Calculated properties

With r2SCAN+rVV10, we obtain for Sr2AlSbSe5 (Cmc21, orthorhombic) a calculated Eg (nonpolar reference) of 0.37 eV.
Calculations on Li2SnSe3 (Cc, monoclinic) with r2SCAN+rVV10 yield a calculated Eg (nonpolar reference) of 1.54 eV.
Calculations on AsSe2 (C2, monoclinic) with r2SCAN+rVV10 yield a calculated Eg (nonpolar reference) of 0.72 eV.
Calculations on Na6MnTe4 (P63mc, hexagonal) with r2SCAN+rVV10 yield a calculated Eg (nonpolar reference) of 1.91 eV.